Computed values

rhombohedral Bi2 Ca1 Hf1 O6 (R3), N-for-O substitution, Wyckoff site 9b, x = 0.01, y = 0.42, z = 0.78, growth conditions minimizing the defect formation energy / r2SCAN with HSE06 band edges / defect formation energy at mid-gap: 2.77 eV
wurtzite ZnO, complex of a Sn-for-Zn substitution and a F-for-O substitution / r²SCAN / metastable E(3+/2+) - E$_{VBM}$: 0.83 eV / metastable E(2+/+) - E$_{VBM}$: 0.11 eV
cubic O1 Sn1 (P2$_1$3) / QSGW with the vertex / quasiparticle band gap from QSGW including vertex corrections: 3.50 eV / minimum direct band gap from QSGW with vertex corrections: 3.50 eV [measured: O1 Sn1 (P4/nmm): band gap = 0.7 eV (indirect, approximate), smallest direct gap = 2.5 eV]
tetragonal Ca1 Cu2 O4 (I4$_1$/a), Lu-for-Ca substitution, 1 in every 4 substituted / HSE06 / calculated width of the largest electronic gap close to E$_F$: 1.838 eV / calculated highest occupied to lowest unoccupied eigenvalue gap: 0.000 eV
PbSn0.75Ti0.25O3/Ba0.5Pb0.5HfO3 on PbSn0.75Ti0.25O3(001) / a dielectric-dependent hybrid with spin–orbit coupling / valence band offset ΔE$_v$ (positive if lower in Ba$_{0.5}$Pb$_{0.5}$HfO$_3$): 0.089 eV / calculated band gap E$_g$ of PbSn$_{0.75}$Ti$_{0.25}$O$_3$: 3.455 eV / calculated band gap E$_g$ of Ba$_{0.5}$Pb$_{0.5}$HfO$_3$: 3.964 eV
trigonal Cu2 Ge1 S4 Sr1 (P3$_2$21), Sr-on-Cu antisite defect, defect formation energy minimized over growth conditions / r2SCAN with HSE06 band edges (remark: further charges may be stable) / defect formation energy at mid-gap: 2.19 eV
orthorhombic Ca2 O4 Sn1 (Imma), F-for-O substitution, 8i, frac. coords. 0.24 0.25 0.04, growth conditions minimizing the defect's E$_{form}$ / r2SCAN with HSE06 band edges / formation energy (charge +1, Fermi level at VBM): -2.18 eV / formation energy (charge -1, Fermi level at VBM): 4.32 eV
rhombohedral K1 Pt2 S3 (R-3m), calculated at 600 K / r²SCAN / phonon thermal conductivity: 1.6 W/(m K) / lattice contribution to thermal conductivity in the isotopically pure limit: 1.6 W/(m K) / lattice thermal conductivity including grain-boundary scattering (100 nm grains): 1.3 W/(m K) / lattice component of thermal diffusivity: 0.94 mm²/s / ρc_v: 1.74 MJ/(m³ K) / heat-capacity-weighted anharmonic linewidth (% of frequency): 3.0
La2ZnMoO6 (P-1) / r2SCAN+U / avg. spin mag. moment per Mo (own + induced): 2 μB
monoclinic Ca2 O7 V2 (C2/m), vacancy on the O sublattice, 2c site (0, 0, 0.5) / r2SCAN with HSE06 band edges (remark: further charges may be stable) / number of unpaired electrons (q = +2): 0.00 / number of unpaired electrons (q = +1): 1 / number of unpaired electrons (q = 0): 0.00
tetragonal As1 Cr1 Rh5 (P4/mmm) / r²SCAN / electric field gradient V$_{zz}$ at Cr: -1.56 ×10²¹ V/m² / η$_Q$(Cr): 0.00 / magnitude of e²qQ/h at the Cr site: 5.65 MHz / max. NQR freq. (Cr): 2.82 MHz / electric field gradient V$_{zz}$ at As: 3.31 ×10²¹ V/m² / η$_Q$(As): 0.00
triclinic C$_6$H$_6$KNaO$_7$ (P-1), electron transport / HSE06 with spin–orbit coupling (remark: The electrons are so heavy that they may hop rather than move in bands, which the calculation assumes) / S (300 K, doping 1e+18 cm⁻³): -707 μV/K / S (300 K, doping 1e+19 cm⁻³): -508 μV/K / S (300 K, doping 1e+20 cm⁻³): -310 μV/K / S (300 K, doping 1e+21 cm⁻³): -114 μV/K
tetragonal Ba3 N2 O5 Pa2 (I4/mmm) / r2SCAN shifted to the HSE06 gap / refractive index perpendicular to the c axis at 589 nm: 2.14 / RI at 589 nm (along c): 2.36
m-HfO$_2$, F-for-O substitution, reduced coordinates (0.43, 0.17, 0.66), position 4e / DD-RSH-CAM / E(+/0) - E$_{VBM}$: 6.20 eV / E$_{CBM}$ - E(+/0): 0.66 eV / E(0/−) - E$_{VBM}$: 6.34 eV / E$_{CBM}$ - E(0/−): 0.53 eV
rhombohedral Ge1 K3 Pu3 S8 (R-3m) / r2SCAN+rVV10 / net magnetization: 0.87 μB per atom
rhombohedral Ca1 Ge3 Se4 (R3m) / B3LYP (remark: without LO-TO splitting) / highest phonon wavenumber at q = 0 (without LO–TO splitting): 188 cm-1
Ca2BN2F (Pnma), holes / r2SCAN with spin–orbit coupling / peak relaxation-time-normalized power factor at 300 K: 4.8 ×10¹⁰ W/(m K² s) / peak relaxation-time-normalized power factor at 600 K: 11 ×10¹⁰ W/(m K² s) / peak relaxation-time-normalized power factor at 900 K: 16 ×10¹⁰ W/(m K² s)
tetragonal Ga1 Rh4 Zn3 (P4/mmm) / r²SCAN / mean Bader charge on rhodium atoms: -0.52 e / mean Bader charge on zinc atoms: 0.48 e / mean Bader charge on gallium atoms: 0.64 e
tetragonal In2 La1 Mg1 Zn1 (I-4m2) / r²SCAN / interband imaginary permittivity ε″ at 0.5 eV: 50 / interband imaginary permittivity ε″ at 0.75 eV: 43 / interband imaginary permittivity ε″ at 1 eV: 37 / interband imaginary permittivity ε″ at 1.25 eV: 31 / interband imaginary permittivity ε″ at 1.5 eV: 25 / interband imaginary permittivity ε″ at 2 eV: 19
tetragonal Cd1 Fr2 H4 (I4/mmm) / HSE06 / calculated energy gap: 2.27 eV
cubic BaMoO$_3$(100)/indium monoselenide (0001) (P-6m2) stack / r2SCAN+rVV10 with HSE06 band edges (remark: this method failed a lab check: a barrier's change between two metals on one substrate) / E$_c$ − E$_F$ at the interface: 0.02 eV / E$_F$ − E$_v$ at the interface: 1.08 eV
tetragonal Ce1 I1 N1 (P4/nmm) / rVV10 / lowest q = 0 optical phonon frequency ν$_{opt}$ (minus sign if imaginary): 58.20 cm-1
cryolithionite (Na$_3$Li$_3$Al$_2$F$_{12}$) / r²SCAN / magnitude of e²qQ/h at the Li site: 0.0074 MHz / max. NQR freq. (Li): 0.0037 MHz / electric field gradient V$_{zz}$ at Al: -0.29 ×10²¹ V/m² / η$_Q$(Al): 0.00 / magnitude of e²qQ/h at the Al site: 1.03 MHz / max. NQR freq. (Al): 0.309 MHz
orthorhombic Rb1 Sn3 Zn1 (Cmcm) / r2SCAN+rVV10 / E$_{form}$: -0.17 eV per atom
rhombohedral Au4 La1 Pt1 (R3m) / r²SCAN / compression modulus: 134 GPa
tetragonal Mg2 Rh9 Zn1 (P4/mmm) / r²SCAN / L*: 89 / a* (CIELAB colour): 2 / CIELAB b*: 2 / C*$_{ab}$: 3
monoclinic Na3 Nd2 S6 Tb1 (C2/m) / HSE06 (remark: 4f levels left out) / calculated energy gap: 3.11 eV
CeBN2 (P-1) / r²SCAN / distance to the convex hull: 8 meV/atom / E$_{coh}$ per atom: 6.47 eV per atom / density: 6.06 g cm⁻³
tetragonal Ga1 Ni1 Ti2 (P4/mmm) / r²SCAN / magnitude of e²qQ/h at the Ni site: 17.2 MHz / max. NQR freq. (Ni): 8.59 MHz / electric field gradient V$_{zz}$ at Ga: -8.53 ×10²¹ V/m² / η$_Q$(Ga): 0.00 / magnitude of e²qQ/h at the Ga site: 35.3 MHz / max. NQR freq. (Ga): 17.6 MHz
rhombohedral B1 Ga4 P4 Sb1 (R3m), at 3 GPa / PBEsol / average volume per atom: 19.1 A^3/atom
triclinic C$_{20}$H$_{20}$CoN$_2$O$_8$ (P-1) / r2SCAN+rVV10 / average QTAIM atomic volume of N: 13.1 Å^3 / average QTAIM atomic volume of H: 5.0 Å^3 / average QTAIM atomic volume of Co: 9.2 Å^3 / average QTAIM atomic volume of C: 9.3 Å^3 / average QTAIM atomic volume of O: 15.1 Å^3
monoclinic F5 Li1 Pd1 (C2/c) / r2SCAN shifted to the HSE06 gap / calculated absorption onset energy minus bandgap: 0.27 eV / energy at which direct absorption first reaches 10 per micrometre: 3.27 eV / α$_{dir}$(589 nm): 0.00 per μm / η$_{max}$ of an ideal 0.5 μm thick solar cell (direct transitions only): 7.3 %